compound  space group  theory  result
Nb2MoTe6  C2/m  vdW-DF2  volume of the conventional unit cell 556.0 Å³; number of atoms in the cell 18
Cu7 Li1 O4  P2/m, no. 10  PBEsol  volume of the conventional unit cell 150.3 Å³; number of formula units Z 1; volume per atom 12.52 Å³
C1 In2  I4/mmm, no. 139  r2SCAN  cell volume (12 atoms) 292.1 Å³
Ge1 Si2 Sn1  Pmm2, no. 25  PBEsol  unit cell volume 95.56 Å³; number of formula units Z 1; volume per atom 23.89 Å³
N2 Te1 Zr2  P63/mmc, no. 194  SevenNet-0 (machine-learned potential)  unit cell volume 169.3 Å³; number of atoms in the cell 10
mercurous iodide  F-43m, no. 216  r2SCAN+D3(BJ)  unit cell volume (8 atoms) 368.4 Å³
Ga1 In3 S2 Se2  P3m1, no. 156  rev-vdW-DF2  conventional cell volume 219.0 Å³; number of atoms in the cell 8; volume per atom 27.37 Å³
C2 Ga2 Hf1 Sc3  P3m1, no. 156  LDA  unit-cell volume 128.2 Å³; number of atoms in the cell 8
Ba1 Bi1 Y1  I4/mmm, no. 139  r2SCAN  conventional cell volume 455.0 Å³; number of atoms in the cell 12
RuWO5  Pmma  r2SCAN  volume of the unit cell (14 atoms) 181.3 Å³; volume per atom 12.95 Å³
Br5 Mn1 Ti1  P-1, no. 2  r2SCAN+U+rVV10  volume of the unit cell 389.6 Å³; number of atoms in the cell 14
Sr3Hf2SnO9  P4/mmm  r2SCAN  unit cell volume 205.7 Å³; number of atoms in the cell 15